First-principles data

Crystal  Space group  System  Theory  Remark  Result  observed
kalsilite (KAlSiO4)  P6_3, No. 173  -  HSE06  -  computed Eg^dir 6.43 eV; computed Eg^SOC 6.34 eV  -
Sr2CoO4  Cmce, No. 64  -  r2SCAN+U  -  electron band mass 5.20 m0  -
CuGaGeTe4  I-4, No. 82  -  r2SCAN+rVV10  -  computed smallest direct gap including spin–orbit coupling (SOC) 0.55 eV  -
orthorhombic iron ditelluride  -  Te-site vacancy (VTe)  r2SCAN with HSE06 band edges  further charges may be stable  photoluminescence linewidth at 300 K for recombination of a valence-band hole with the defect in charge state -2 0.19 eV  -
SrLaPt8B2  P6/mmm, No. 191  -  r²SCAN  -  imaginary part of the dielectric constant due to interband transitions at 0.5 eV 68; imaginary part of the dielectric constant due to interband transitions at 0.75 eV 43; imaginary part of the dielectric constant due to interband transitions at 1 eV 35; imaginary part of the dielectric constant due to interband transitions at 1.25 eV 36; imaginary part of the dielectric constant due to interband transitions at 1.5 eV 21; imaginary part of the dielectric constant due to interband transitions at 2 eV 21  -
Sr3Lu2Si3O12  Ia-3d, No. 230  site: Sr  an estimate of Ce³⁺'s light (r2SCAN+U ΔSCF and a learned potential's force constants)  -  estimated ΔE_Stokes(Ce³⁺) 0.29 eV; estimated FWHM of each of the two Ce³⁺ emission bands at 300 K 229 meV  -
KLiZnO2  C2/m, No. 12  -  r²SCAN  -  rms displacement u_rms of K along [100] at T = 298 K 0.125 angstrom; √⟨u_b²⟩ of K at 298 K 0.124 angstrom; rms displacement of K along c at 298 K 0.118 angstrom; rms displacement u_rms of Li along [100] at T = 298 K 0.099 angstrom; √⟨u_b²⟩ of Li at 298 K 0.094 angstrom; rms displacement of Li along c at 298 K 0.111 angstrom  -
CaMg2As2  P-3m1, No. 164  -  DD-r2SCANH with spin-orbit coupling  -  computed band gap Eg 2.18 eV  -
Pd5Ga2Ge  Pbam  -  r²SCAN  -  average Bader volume per Pd atom 16.3 Å³; average Bader volume per Ga atom 12.2 Å³; average Bader volume per Ge atom 12.7 Å³  -
YRhAl  P-62m, No. 189  -  r²SCAN  -  Drude plasma energy ħΩ_p 3.44 eV; r.m.s. Fermi speed 3.66 ×10⁵ m/s; ρ0λ product 16.8 ×10⁻¹⁶ Ω m²; min. plasma freq. 2.80 eV; largest principal plasma frequency 4.45 eV; figure of merit ρλ along the optimal transport axis 9.41 ×10⁻¹⁶ Ω m²  -
Sr3In2P4  Pnnm, No. 58  P-site vacancy (VP), Wyckoff position 4g (0.24, 0.57, 0)  r2SCAN+rVV10 with HSE06 band edges  -  unpaired-electron count n_unp at a net charge of +1 0.00; unpaired-electron count n_unp at a net charge of 0 1; unpaired-electron count n_unp at a net charge of -1 0.00  -
HfSnTe4  P-3m1, No. 164  at 8 GPa  r2SCAN+D3(BJ)  -  relative volume variation -16.63 %  -
Tm6WO12  R-3, No. 148  -  HSE06  4f levels left out  computed Eg^dir 4.55 eV; computed Eg^SOC 4.36 eV; computed smallest direct gap including spin–orbit coupling (SOC) 4.44 eV  -
KHgCrF6  P-31c, No. 163  -  r2SCAN+SOC  -  orbital contribution to the Cr magnetic moment with spins oriented along [1 0 0.01] -0.026 μ_B  -
La5As4Se  C2/m, No. 12  -  r2SCAN+rVV10  -  Fermi-level density of states 0.24 per eV per atom  -
Ba3Pd2Au2Ge4  Immm  -  r²SCAN  -  ρλ along the worst axis 41.7 ×10⁻¹⁶ Ω m²  -
Fe6O7F5  Pm, No. 6  -  HSE06  -  maximum absolute local magnetic moment on Fe (atomic-sphere integration) 3.97 μ_B; maximum absolute local magnetic moment on O (atomic-sphere integration) 0.14 μ_B  -
chalcopyrite lithium gallium telluride  -  -  DD-RSH-CAM with spin-orbit coupling  -  computed band gap Eg 2.67 eV  band gap = 2.31 eV (chalcopyrite)
EuTa6O16  Amm2, No. 38  -  r²SCAN  -  mean atoms-in-molecules (AIM) charge on Eu 1.75 e; mean atoms-in-molecules (AIM) charge on Ta 3.06 e; mean atoms-in-molecules (AIM) charge on O -1.26 e  -
cubic C(100)/tetragonal MoO2(001) junction  -  -  r2SCAN+rVV10  this method missed its lab check  zero-frequency relative permittivity of the film in the normal direction 5.80  -
Na2UTeO7(110) surface  Ama2, No. 40  top layer O, then O and O  r²SCAN  -  outward shift δz of outer O atoms with respect to mid-slab 0.00 angstrom  -
rocksalt vanadium nitride  -  dilute F substitutional on N (F_{N})  r²SCAN  with a chemical potential of -1.58 eV for the replaced atom  solution energy relative to the elemental solute -3.11 eV  -
Dy2BiO2  I4/mmm  at 2.5 GPa  EV93  -  maximum local spin moment 4.728 μ_B  -
ZnGaON  Pmc2_1, No. 26  temperature: 300 K  r²SCAN  -  κL 38 W m-1 K-1; lattice thermal conductivity κ_pure of isotopically pure material 39 W m-1 K-1; phonon thermal conductivity κph in grains of size 100 nm 15 W m-1 K-1; thermal diffusivity due to phonons 14 mm²/s; isochoric heat capacity Cv 2.69 MJ/(m³ K); heat-capacity-weighted anharmonic phonon linewidth as a percentage of frequency 1.1  -
C9H8N2O7  Fdd2, No. 43  -  r2SCAN+rVV10  -  average Bader volume per C atom 6.7 Å³; average Bader volume per H atom 5.8 Å³; average Bader volume per O atom 16.0 Å³; average Bader volume per N atom 9.9 Å³  -
NbON  Pca21  (111) surface  r2SCAN+rVV10  -  surface energy γ 1.66 J/m^2  -
Ti5In2  C2/m, No. 12  -  r²SCAN  -  bulk modulus K 102 GPa  -
Rh(001) on top of CeO2(111)  -  -  r2SCAN+rVV10  this method failed a lab check: a work of adhesion's change between two substrates  separation work 1.90 J/m^2; metal–substrate work of adhesion Wa (not exceeding 2σ_metal) 1.90 J/m^2; wetting angle 113 degrees  -
inverse perovskite Sr3SnO  -  n-type conduction  r2SCAN+SOC  The undoped crystal's own electrons and holes change the coefficient by 10 μV/K or more up to 10¹⁹ per cm³ at 300 K, up to 10¹⁹ at 600 K and up to 10²⁰ at 900 K, and the second set's often at heavier doping and lower temperature too. Those values, of which some even have their sign reversed, hang on the gap, and on giving electrons and holes the same relaxation time. r2SCAN usually makes a gap too narrow. HSE06 gives these bands no gap  maximum power factor divided by relaxation time at 300 K 3.8 ×10¹⁰ W/(m K² s); maximum power factor divided by relaxation time at 600 K 10 ×10¹⁰ W/(m K² s); maximum power factor divided by relaxation time at 900 K 18 ×10¹⁰ W/(m K² s)  -
LiCaMgSiN3  C2/m, No. 12  hole transport  r2SCAN+SOC  -  S (300 K, doping 1e+18 cm⁻³) 554 uV/K; S (300 K, doping 1e+19 cm⁻³) 357 uV/K; S (300 K, doping 1e+20 cm⁻³) 172 uV/K; S (300 K, doping 1e+21 cm⁻³) 56 uV/K  -
Ca4GaBi  C2/c, No. 15  -  r²SCAN  -  average Bader volume per Ca atom 20.5 Å³; average Bader volume per Ga atom 50.7 Å³; average Bader volume per Bi atom 66.1 Å³  -
RbKAuSb  Ama2, No. 40  -  r2SCAN+SOC  -  SOC-induced valence-band spin splitting 0.00 meV; valence-band spin-splitting coefficient α 0.06 eV Å; spin-orbit-induced spin splitting in the conduction band 17 meV; conduction-band spin-splitting constant α 0.25 eV Å  -